formula	symmetry	case	functional	remark	result
zircon-type calcium chromate(VI)	-	Ca-site La (La_Ca), under the most favorable growth conditions for the defect	r²SCAN with HSE06 band edges	further charges may be stable; Its formation energy is below zero at every Fermi level, so either the crystal takes up this defect in bulk, or a competing phase that would limit it isn't listed	formation energy with Fermi level at valence band top (charge +1) -2.88 eV; formation energy with Fermi level at valence band top (charge 0) -0.25 eV
BaSr3F8	Pm-3m	Ba-site K (K_Ba), under the most favorable growth conditions for the defect	r²SCAN with HSE06 band edges	further charges may be stable	formation energy with Fermi level at valence band top (charge 0) 0.31 eV; formation energy with Fermi level at valence band top (charge -1) 2.73 eV
pyrochlore indium digermanate	-	O-site Cl (Cl_O), Wyckoff position 48f (0.42, 0.12, 0.12), at the chemical potential limit most favorable to the defect	r²SCAN with HSE06 band edges	further charges may be stable	formation energy with Fermi level at valence band top (charge 0) 3.28 eV
MgAgSb	I-4c2	Ag on Mg's site, in the growth that favours it most	r²SCAN with HSE06 band edges	-	formation energy with Fermi level at valence band top (charge 0) 0.35 eV; formation energy with Fermi level at valence band top (charge -1) 0.36 eV
2H-copper indium oxide	-	O-site F (F_O), under the most favorable growth conditions for the defect	r²SCAN with HSE06 band edges	-	formation energy with Fermi level at valence band top (charge +1) 0.31 eV; formation energy with Fermi level at valence band top (charge 0) 1.89 eV
CdZnTe2	I-42d	N on Te's site, in the growth that favours it most	r²SCAN+rVV10 with HSE06 band edges	-	formation energy with Fermi level at valence band top (charge +1) 3.77 eV; formation energy with Fermi level at valence band top (charge 0) 3.09 eV; formation energy with Fermi level at valence band top (charge -1) 3.15 eV
strontium metaborate	Pbcn	O-site Cl (Cl_O), 8d (0.09, 0.24, 0.59), at the defect's most favourable chemical potentials	r²SCAN with HSE06 band edges	-	formation energy with Fermi level at valence band top (charge 0) 4.20 eV; formation energy with Fermi level at valence band top (charge -1) 8.37 eV
PtSnSe	Pca21	O on Se's site, in the growth that favours it most	r²SCAN with HSE06 band edges	-	formation energy with Fermi level at valence band top (charge 0) 2.03 eV
KCuZrS3	Cmcm	H at an interstitial site (H_i), under the most favorable growth conditions for the defect	r²SCAN with HSE06 band edges	-	formation energy with Fermi level at valence band top (charge +1) 0.73 eV; formation energy with Fermi level at valence band top (charge -1) 3.16 eV
KNdS2	R-3m	S-site Cl (Cl_S), under the most favorable growth conditions for the defect	r²SCAN+rVV10 with HSE06 band edges	-	formation energy with Fermi level at valence band top (charge +1) -1.98 eV; formation energy with Fermi level at valence band top (charge 0) 1.09 eV
Rb2Zn2AsP	P-6m2	Rb vacancy defect (Vac_Rb), under the most favorable growth conditions for the defect	r²SCAN+rVV10 with HSE06 band edges	-	formation energy with Fermi level at valence band top (charge 0) 1.11 eV; formation energy with Fermi level at valence band top (charge -1) 1.16 eV
half-Heusler titanium cobalt antimonide	F-43m	Sb-site Sn (Sn_Sb), under the most favorable growth conditions for the defect	r²SCAN with HSE06 band edges	-	formation energy with Fermi level at valence band top (charge 0) 0.60 eV; formation energy with Fermi level at valence band top (charge -1) 0.63 eV
cobalt triphosphide skutterudite	-	P-site C (C_P), under the most favorable growth conditions for the defect	r²SCAN with HSE06 band edges	-	formation energy with Fermi level at valence band top (charge 0) 2.43 eV; formation energy with Fermi level at valence band top (charge -1) 2.44 eV
K2LiGaF6	Fm-3m	Li-site Er (Er_Li), under the most favorable growth conditions for the defect	r²SCAN with HSE06 band edges	-	formation energy with Fermi level at valence band top (charge +2) -8.64 eV; formation energy with Fermi level at valence band top (charge 0) 6.26 eV
MgInAlTe4	I-4	Cr on Mg's site, in the growth that favours it most	r²SCAN+rVV10 with HSE06 band edges	-	formation energy with Fermi level at valence band top (charge +3) 1.02 eV; formation energy with Fermi level at valence band top (charge +2) 0.33 eV; formation energy with Fermi level at valence band top (charge +1) 0.29 eV; formation energy with Fermi level at valence band top (charge 0) 0.79 eV; formation energy with Fermi level at valence band top (charge -1) 2.21 eV
Ti2Pt2SnSi	Pm	Si-site Al (Al_Si), 1a (0.25, 0, 0.24), allowed μi giving the lowest defect ΔHf	r²SCAN with HSE06 band edges	-	formation energy with Fermi level at valence band top (charge 0) 0.41 eV; formation energy with Fermi level at valence band top (charge -1) 0.43 eV
MgCd3O4	Pmmm	interstitial O, in the growth that favours it most	r²SCAN with HSE06 band edges	further charges may be stable	formation energy with Fermi level at valence band top (charge 0) 2.18 eV; formation energy with Fermi level at valence band top (charge -1) 4.29 eV
SrCuScSe2S	Cmcm	Sr vacancy defect (Vac_Sr), under the most favorable growth conditions for the defect	r²SCAN with HSE06 band edges	further charges may be stable	formation energy with Fermi level at valence band top (charge -1) 1.39 eV; formation energy with Fermi level at valence band top (charge -2) 1.54 eV
Mg2PN3	Cmc21	Sc on Mg's site, in the growth that favours it most	r²SCAN with HSE06 band edges	-	formation energy with Fermi level at valence band top (charge -2) 11.71 eV
Tl2GeSe3	P-1	Ge-site Sb (Sb_Ge), under the most favorable growth conditions for the defect	r²SCAN+rVV10 with HSE06 band edges	-	formation energy with Fermi level at valence band top (charge +1) 0.26 eV; formation energy with Fermi level at valence band top (charge 0) 1.07 eV; formation energy with Fermi level at valence band top (charge -1) 1.40 eV
HfSnSi2O7	C2	O vacancy defect (Vac_O), growth environment most conducive to this defect, lattice site 4c (0.14, 0.19, 0.26)	r²SCAN with HSE06 band edges	-	formation energy with Fermi level at valence band top (charge +2) -0.91 eV; formation energy with Fermi level at valence band top (charge +1) 1.26 eV; formation energy with Fermi level at valence band top (charge 0) 2.90 eV; formation energy with Fermi level at valence band top (charge -1) 5.38 eV; formation energy with Fermi level at valence band top (charge -2) 9.23 eV
Ba3ZnPtO6	R-3c	Ba-site K (K_Ba), under the most favorable growth conditions for the defect	r²SCAN with HSE06 band edges	further charges may be stable	formation energy with Fermi level at valence band top (charge -1) 1.22 eV
C19H9F6O3P	R-3c	F-site Cl (Cl_F), atomic chemical potentials pinned by the products of host decomposition	r²SCAN+rVV10 with HSE06 band edges	-	formation energy with Fermi level at valence band top (charge 0) 0.64 eV
Ba2TeSe2	I4/mmm	Ba vacancy defect (Vac_Ba), under the most favorable growth conditions for the defect	r²SCAN+rVV10 with HSE06 band edges	-	formation energy with Fermi level at valence band top (charge -2) 2.38 eV
scheelite-type strontium chromate(VI)	-	Cr-site As (As_Cr), under the most favorable growth conditions for the defect	r²SCAN with HSE06 band edges	-	formation energy with Fermi level at valence band top (charge 0) 1.43 eV; formation energy with Fermi level at valence band top (charge -1) 3.09 eV
Sr2GaSiP	P21/m	Sr vacancy defect (Vac_Sr), Wyck. 2e, frac. coords 0.18 0.25 0.4, defect's lowest-energy growth limit	r²SCAN+rVV10 with HSE06 band edges	further charges may be stable	formation energy with Fermi level at valence band top (charge +2) 3.15 eV; formation energy with Fermi level at valence band top (charge +1) 3.53 eV; formation energy with Fermi level at valence band top (charge 0) 2.96 eV; formation energy with Fermi level at valence band top (charge -2) 3.64 eV
Sr2SnS4	Ama2	Sn vacancy defect (Vac_Sn), under the most favorable growth conditions for the defect	r²SCAN+rVV10 with HSE06 band edges	further charges may be stable	formation energy with Fermi level at valence band top (charge -3) 9.69 eV; formation energy with Fermi level at valence band top (charge -4) 12.41 eV
chalcopyrite zinc germanium diphosphide	I-42d	Ge vacancy defect (Vac_Ge), under the most favorable growth conditions for the defect	r²SCAN with HSE06 band edges	further charges may be stable	formation energy with Fermi level at valence band top (charge -4) 8.79 eV
gallium orthovanadate	C2/m	vanadium self-interstitial, under the most favorable growth conditions for the defect	r²SCAN with HSE06 band edges	further charges may be stable	formation energy with Fermi level at valence band top (charge +3) -4.13 eV; formation energy with Fermi level at valence band top (charge +1) 0.85 eV; formation energy with Fermi level at valence band top (charge 0) 3.69 eV; formation energy with Fermi level at valence band top (charge -1) 6.75 eV
rutile germanium(IV) oxide	-	H at an interstitial site (H_i), under the most favorable growth conditions for the defect	r²SCAN with HSE06 band edges	-	formation energy with Fermi level at valence band top (charge +1) -1.40 eV; formation energy with Fermi level at valence band top (charge 0) 2.31 eV
monazite-type strontium selenate	-	Sr-site Y (Y_Sr), atomic chemical potentials pinned by the products of host decomposition	r²SCAN with HSE06 band edges	-	formation energy with Fermi level at valence band top (charge +1) -2.38 eV; formation energy with Fermi level at valence band top (charge 0) 2.09 eV; formation energy with Fermi level at valence band top (charge -1) 6.24 eV
Sr4Cu2O7	P21/c	Cu vacancy, in equilibrium with the phases into which the crystal would decompose	r²SCAN with HSE06 band edges	-	formation energy with Fermi level at valence band top (charge 0) 2.39 eV; formation energy with Fermi level at valence band top (charge -1) 3.83 eV; formation energy with Fermi level at valence band top (charge -2) 6.12 eV